Calculated properties

- CsCl-type neptunium monotelluride: PBEsol+D3(BJ) c12 63.93 GPa, c44 67.29 GPa, largest atomic spin magnetic moment 3.973 Bohr magnetons, ν (Hill average) 0.250, aggregate compressional wave velocity VP 3.548 km/s, speed of sound (shear waves, polycrystal) 2.050 km/s